DFT results

At the RPA, on RPBE's structures level, the SnPtLi2 (111) surface in #216 (sites: 1) shows an E_ads(H) from the RPA of -0.35 eV. At the RPA, on RPBE's structures level, the IrTa (100) surface in #51 (sites: 1) shows an E_ads(H) from the RPA of -0.61 eV.